formula & space group & theory & rigidity modulus [GPa] & E [GPa] \\
\hline
BaYAgTe3 & Cmcm & r2SCAN+rVV10 & 21 & 53 \\